Computed values

Compound; Symmetry; Case; Method; Remark; Result
monoclinic As4SeS3Cl4; Cm; -; rVV10; -; "harmonic mean of the directional hole effective masses 1.728 mₑ; highest Γ-point phonon frequency of the simulation cell 318.9 1/cm"
rhombohedral Bi2S2Se; R-3m; -; r2SCAN+D3(BJ); -; harmonic mean of the directional hole effective masses 0.716 mₑ
tetragonal Pb4GeSe5; I4; -; GLLB-SC; -; harmonic mean of the directional hole effective masses 0.251 mₑ
monoclinic CBr3F3Ge; C2/m; -; r2SCAN+D3(BJ); -; harmonic mean of the directional hole effective masses 1.977 mₑ
rhombohedral ordered W0.5Mo0.5O3; R3m; -; LDA; doubtful; harmonic mean of the directional hole effective masses 1.682 mₑ
ZnCdHgS3; Cc; -; PBEsol; -; "harmonic mean of the directional hole effective masses 0.255 mₑ; polycrystalline shear modulus in the Voigt-Reuss-Hill approximation 21.28 GPa; E_Hill 57.65 GPa; highest Γ-point phonon frequency of the simulation cell 314.5 1/cm; mixing energy relative to Cd2HgS3 and Zn2HgS3 in the Cmc21 structure 1.375 meV per atom; VRH Poisson's ratio 0.355"
tetragonal CsAgH2I4; I422; -; MS0; doubtful; harmonic mean of the directional hole effective masses 0.662 mₑ
C6H5PO3; P21/m; at 1 GPa; TPSS; -; harmonic mean of the directional hole effective masses 3.067 mₑ
monoclinic ordered BaZn1.5Cd0.5O3; C2; -; WC; doubtful; harmonic mean of the directional hole effective masses 0.983 mₑ
ThOHI; R-3m; -; vdW-DF2; -; "harmonic mean of the directional hole effective masses 1.175 mₑ; polycrystalline shear modulus in the Voigt-Reuss-Hill approximation 20.38 GPa; E_Hill 51.76 GPa; C11 128.0 GPa; C12 30.72 GPa"
monoclinic ordered Sn0.25Ge0.75O2; C2/m; +2% [100] uniaxial strain; PBEsol; -; "harmonic mean of the directional hole effective masses 1.473 mₑ; E(ε) − E(0) 1.828 meV per atom; uniaxial stress (tension positive) 3.165 GPa"
Cs2Te5; C2/m; -; r2SCAN; -; "harmonic mean of the directional hole effective masses 0.430 mₑ; polycrystalline shear modulus in the Voigt-Reuss-Hill approximation 7.35 GPa; E_Hill 18.70 GPa; VRH Poisson's ratio 0.272; polycrystalline longitudinal elastic wave velocity vl 2.187 km/s"
CsH; Pm-3m; +1% biaxial strain in the (111) plane; PBEsol; -; "harmonic mean of the directional hole effective masses 0.388 mₑ; E(ε) − E(0) 0.332 meV per atom; average in-plane stress (σxx + σyy)/2 (tensile > 0) 0.253 GPa"
trigonal CaMg5As4; P-3m1; -1% (0001) biaxial strain; LDA; -; "harmonic mean of the directional hole effective masses 0.216 mₑ; E(ε) − E(0) 1.904 meV per atom; average in-plane stress (σxx + σyy)/2 (tensile > 0) -1.431 GPa"
hexagonal NaSrCO3F; P-6m2; -; PBEsol; doubtful; harmonic mean of the directional hole effective masses 1.735 mₑ
tetragonal Tl2TeO2F4; I4/m; -; r2SCAN; -; "harmonic mean of the directional hole effective masses 1.325 mₑ; C11 31.31 GPa; C12 18.66 GPa; C13 18.97 GPa; C33 33.97 GPa"
monoclinic Ga6PAs5; C2; +2% [100] uniaxial strain; GLLB-SC; -; harmonic mean of the directional hole effective masses 0.120 mₑ
orthorhombic CO; Pnma; 2 GPa; mBJ; doubtful; harmonic mean of the directional hole effective masses 5.573 mₑ
triclinic Mg2PbSiPAs3; P1; -; TASK; -; harmonic mean of the directional hole effective masses 0.323 mₑ
Cd4MnSe4Te; I-4; -; r2SCAN+rVV10; -; "harmonic mean of the directional hole effective masses 0.219 mₑ; largest local magnetic moment (spin contribution) 4.432 Bohr magnetons"
Ag2Bi2O2SSe; P4mm; -; rev-vdW-DF2; -; harmonic mean of the directional hole effective masses 0.427 mₑ